Simulation summary

Sc3PtGa2 in P4/mmm, #123
functional: r2SCAN
incompressibility: 100 GPa

C10H4N2S4 in P21/c, #14
functional: r2SCAN+rVV10
ΔHf: 0.25 eV/atom

CdBr2·2H2O in C2/m
functional: r2SCAN+rVV10
mean Bader charge on cadmium atoms: 1.24 e
mean Bader charge on oxygen atoms: -1.23 e
mean Bader charge on hydrogen atoms: 0.61 e
mean Bader charge on bromine atoms: -0.61 e

Sc4Ni13C4 in Cmmm
functional: r2SCAN
bare conduction-electron plasma energy Ep: 2.22 eV
lowest unscreened intraband plasma energy over electric-field directions: 1.95 eV
energy of the lowest-lying plasmon: 13.12 eV
Q_LSP (−ε′/ε″) at 633 nm: 0.10
percentage of solar radiation absorbed by an opaque slab: 43 %
visible transmittance T_vis at a film thickness of 10 nm: 26 %

C18H12N2NiS2 in P21/c, #14
functional: HSE06
calculated Eg: 1.68 eV

CoCrO4 in Cmcm, #63
functional: HSE06
elastic modulus E at the HSE06 level: 112 GPa
G_HSE06: 44 GPa
bulk modulus calculated with the HSE06 hybrid functional: 76 GPa
specific modulus: 27.8 GPa cm³/g

MgCd4Se5 in I-4
functional: PBEsol
minimum optical phonon frequency ω_min at the Γ point (imaginary modes negative): 46.76 1/cm

CaBi2O4 in C2/c, #15
functional: r2SCAN
electron effective mass in a direction tilted 9 degrees from the perpendicular to the ab plane: 0.63 m₀
electron effective mass at 9° from the a axis: 0.94 m₀
electron effective mass along the b axis: 2.9 m₀